Heusler VNi2Al; PBEsol+DMFT; electronic heat capacity coefficient γ: 11.380 mJ/(mol K²) [measured: Sommerfeld coefficient 14.168 mJ/(mol K²) (Heusler)]
CrSbBi [#12]; PBEsol+DMFT; electronic heat capacity coefficient γ: 6.855 mJ/(mol K²)
CuO2F [#20]; PBEsol+DMFT; electronic heat capacity coefficient γ: 2.212 mJ/(mol K²)
Co2Sb3 [R-3c], (10-11) surface, 5.2 Å film; PBEsol+DMFT; electronic heat capacity coefficient γ: 29.080 mJ/(mol K²)
Pd2Ni6N [#225]; PBEsol+DMFT; electronic heat capacity coefficient γ: 53.739 mJ/(mol K²)
PdAg2O [#63]; PBEsol+DMFT; electronic heat capacity coefficient γ: 2.760 mJ/(mol K²)
Co4GaSe8 [#216], (001) face, 5.0 Å film; PBEsol+DMFT; electronic heat capacity coefficient γ: 53.52 mJ/(mol K²)
Sc2IrNi [Fm-3m]; PBEsol+DMFT; electronic heat capacity coefficient γ: 5.708 mJ/(mol K²)
Ca2CoNi3 [#12], +3.6% uniaxial strain along [010], other dimensions held; PBEsol+DMFT; electronic heat capacity coefficient γ: 26.430 mJ/(mol K²)
Zr2CoIr3In2 [#21]; PBEsol+DMFT; electronic heat capacity coefficient γ: 8.520 mJ/(mol K²)
RhIn6 [#123]; PBEsol+DMFT; electronic heat capacity coefficient γ: 8.743 mJ/(mol K²)
NiAs-type niobium(II) sulfide (NbS); PBEsol+DMFT; electronic heat capacity coefficient γ: 3.654 mJ/(mol K²)
B2 VRu [#221]; PBEsol+DMFT; electronic heat capacity coefficient γ: 10.110 mJ/(mol K²)
D019 MoIr3; PBEsol+DMFT; electronic heat capacity coefficient γ: 7.024 mJ/(mol K²)
ScHf2VC4 [#10], -1.5% biaxial strain in the (010) plane; PBEsol+DMFT; electronic heat capacity coefficient γ: 3.912 mJ/(mol K²)
TiNb2CN2 [#139]; PBEsol+DMFT; electronic heat capacity coefficient γ: 5.556 mJ/(mol K²)
Ta8VCr3Fe4 [P4/mmm]; PBEsol+DMFT; electronic heat capacity coefficient γ: 53.02 mJ/(mol K²)
VW3Cr4 [#123]; PBEsol+DMFT; electronic heat capacity coefficient γ: 12.928 mJ/(mol K²)
Ti3W3Ge2Si [P-62m]; PBEsol+DMFT; electronic heat capacity coefficient γ: 19.071 mJ/(mol K²)
Mn5Si [#123]; PBEsol+DMFT; electronic heat capacity coefficient γ: 54.720 mJ/(mol K²)
Z-phase TaCrN; PBEsol+DMFT; electronic heat capacity coefficient γ: 2.691 mJ/(mol K²)
Sr2Rh3Al [#166]; PBEsol+DMFT; electronic heat capacity coefficient γ: 6.366 mJ/(mol K²)
SrFe2SiP [#107]; PBEsol+DMFT; electronic heat capacity coefficient γ: 10.950 mJ/(mol K²)
PtNi2Si4 [#166], (11-20) face, 3.7 Å film; PBEsol+DMFT; electronic heat capacity coefficient γ: 13.342 mJ/(mol K²)
TiNbIr2SiGe [#156], 1 + 1 superlattice; PBEsol+DMFT; electronic heat capacity coefficient γ: 8.946 mJ/(mol K²)
NbPt2 [#71]; PBEsol+DMFT; electronic heat capacity coefficient γ: 4.053 mJ/(mol K²)
LaNiSiN [P4/nmm]; PBEsol+DMFT; electronic heat capacity coefficient γ: 4.440 mJ/(mol K²)
V5Se4 [#87]; PBEsol+DMFT; electronic heat capacity coefficient γ: 24.795 mJ/(mol K²)
Mg3Ta2NbPt6 [Cmmm]; PBEsol+DMFT; electronic heat capacity coefficient γ: 9.79 mJ/(mol K²)
YMnC2 [#194]; PBEsol+DMFT; electronic heat capacity coefficient γ: 42.28 mJ/(mol K²)
Ti7AlO12 [#1]; PBEsol+DMFT (remark: doubtful: the cells may differ in a second way, such as a distortion that only some of them made, so their differences needn't come from the stated change); electronic heat capacity coefficient γ: 92.40 mJ/(mol K²)
FePt3B4 [Pmm2], on the lattice of FeNi3B4; PBEsol+DMFT; electronic heat capacity coefficient γ: 7.240 mJ/(mol K²)